First-principles data

Q: What does DFT-r2SCAN give for HfZrON₂ (I4mm) (600 K)?
A: The lattice thermal conductivity (k_L) is 9.7 W/(m K), the isotopically pure lattice thermal conductivity is 9.7 W/(m K), the lattice thermal conductivity at a crystallite size of 100 nm is 6.1 W/(m K), the lattice component of thermal diffusivity is 4.4 mm²/s, the volumetric specific heat at constant volume is 2.17 MJ/(m³ K) and the heat-capacity-weighted mean anharmonic linewidth relative to frequency (%) is 3.8.

Task: estimate the DFT-r2SCAN result for TaMnCoGa (F4̄3m) (600 K).
Answer: lattice thermal conductivity (k_L) 9.5 W/(m K), isotopically pure lattice thermal conductivity 9.7 W/(m K), lattice thermal conductivity at a crystallite size of 100 nm 7.0 W/(m K), lattice component of thermal diffusivity 3.0 mm²/s, volumetric specific heat at constant volume 3.16 MJ/(m³ K) and heat-capacity-weighted mean anharmonic linewidth relative to frequency (%) 0.81

Q: What does r2SCAN+rVV10 give for Ba₂MgP₂ (Ibam) (300 K)?
A: The κ_L along a is 1.9 W/(m K), the κ_lat (b axis) is 1.7 W/(m K) and the c-axis lattice thermal conductivity is 2.9 W/(m K).

Q: What does r2SCAN+rVV10 give for Gd2TeS2 (P-3m1) (at 300 K)?
A: The lattice thermal conductivity (k_L) is 3.7 W/(m K), the isotopically pure lattice thermal conductivity is 3.8 W/(m K), the lattice thermal conductivity at a crystallite size of 100 nm is 2.6 W/(m K), the lattice component of thermal diffusivity is 2.6 mm²/s, the volumetric specific heat at constant volume is 1.45 MJ/(m³ K) and the heat-capacity-weighted mean anharmonic linewidth relative to frequency (%) is 1.5.

Q: What does DFT-r2SCAN give for Ba₂Mg(BO₃)₂ (R3̄m) (300 K)?
A: The lattice thermal conductivity (k_L) is 3.2 W/(m K), the isotopically pure lattice thermal conductivity is 3.2 W/(m K), the lattice thermal conductivity at a crystallite size of 100 nm is 2.8 W/(m K), the lattice component of thermal diffusivity is 1.4 mm²/s, the volumetric specific heat at constant volume is 2.29 MJ/(m³ K) and the heat-capacity-weighted mean anharmonic linewidth relative to frequency (%) is 2.8.

Q: What does DFT-r2SCAN give for NbP₂O₇ (P2₁) (600 K)?
A: The lattice thermal conductivity (k_L) is 1.4 W/(m K), the isotopically pure lattice thermal conductivity is 1.4 W/(m K), the lattice thermal conductivity at a crystallite size of 100 nm is 1.3 W/(m K), the lattice component of thermal diffusivity is 0.55 mm²/s, the volumetric specific heat at constant volume is 2.51 MJ/(m³ K) and the heat-capacity-weighted mean anharmonic linewidth relative to frequency (%) is 4.9.

Task: estimate the DFT-r2SCAN result for Ca2GaGeN (P21/m) (at 600 K).
Answer: κ_L along a 2.0 W/(m K), κ_lat (b axis) 2.3 W/(m K) and c-axis lattice thermal conductivity 1.1 W/(m K)

Q: What does r2SCAN+U give for Mn₂Si(P₂O₇)₂ (C2/c) (300 K)?
A: The κ_L along a is 2.3 W/(m K), the κ_lat (b axis) is 2.0 W/(m K) and the c-axis lattice thermal conductivity is 2.4 W/(m K).

Task: estimate the r2SCAN+U result for CoSO₄ (Pnma) (300 K).
Answer: κ_L along a 3.4 W/(m K), κ_lat (b axis) 2.7 W/(m K) and c-axis lattice thermal conductivity 2.6 W/(m K)

Task: estimate the DFT-r2SCAN result for SrLaZnRuO6 (Pc) (at 600 K).
Answer: κ_L along a 1.9 W/(m K), κ_lat (b axis) 1.6 W/(m K) and c-axis lattice thermal conductivity 2.0 W/(m K)

Task: estimate the r2SCAN+U result for Mg₁₄ZnMnO₁₆ (Pmmm) (600 K).
Answer: κ_L along a 12 W/(m K), κ_lat (b axis) 12 W/(m K) and c-axis lattice thermal conductivity 11 W/(m K)

Q: What does r2SCAN+U give for La₂AlCrO₆ (C2/m) (300 K)?
A: The κ_L along a is 4.8 W/(m K), the κ_lat (b axis) is 5.8 W/(m K) and the c-axis lattice thermal conductivity is 6.2 W/(m K).

Q: What does r2SCAN+rVV10 give for Ba₂SrAl₂As₄ (C2/m) (300 K)?
A: The lattice thermal conductivity (k_L) is 2.6 W/(m K), the isotopically pure lattice thermal conductivity is 2.6 W/(m K), the lattice thermal conductivity at a crystallite size of 100 nm is 1.8 W/(m K), the lattice component of thermal diffusivity is 1.9 mm²/s, the volumetric specific heat at constant volume is 1.40 MJ/(m³ K) and the heat-capacity-weighted mean anharmonic linewidth relative to frequency (%) is 1.5.

Task: estimate the DFT-r2SCAN result for Ti₃Pt₄Bi₂Sb₂ (I4̄2m) (300 K).
Answer: κ_L along a 9.9 W/(m K), κ_lat (b axis) 9.9 W/(m K) and c-axis lattice thermal conductivity 9.4 W/(m K)

Q: What does DFT-r2SCAN give for In(IO₃)₃ (P6₃) (600 K)?
A: The κ_L along a is 0.75 W/(m K), the κ_lat (b axis) is 0.75 W/(m K) and the c-axis lattice thermal conductivity is 0.65 W/(m K).

Q: What does r2SCAN+rVV10 give for ZnMnAl₄Se₈ (P4̄) (300 K)?
A: The lattice thermal conductivity (k_L) is 6.8 W/(m K), the isotopically pure lattice thermal conductivity is 7.0 W/(m K), the lattice thermal conductivity at a crystallite size of 100 nm is 3.5 W/(m K), the lattice component of thermal diffusivity is 4.4 mm²/s, the volumetric specific heat at constant volume is 1.56 MJ/(m³ K) and the heat-capacity-weighted mean anharmonic linewidth relative to frequency (%) is 0.79.